First-principles data

TiTaO4 (I-4m2, tetragonal) was studied in DFT (PBE), where its unit cell volume (Z = 2) equals 152.7 Å³.
Within DFT (PBEsol), VN (vanadium nitride) (P63/mmc, hexagonal) is found to have a unit cell volume of 33.72 Å³ and a number of formula units Z of 2.